1. NaH2N [P-42_1m, No. 113], -1% (001) biaxial strain: rVV10 minimum optical phonon frequency ω_min at the Γ point (imaginary modes negative) 138.5 1/cm
2. cyclotriborazane (B3N3H12): r2SCAN+rVV10 d_NN(N–H) 1.02 angstrom, d_NN(H–B) 1.22 angstrom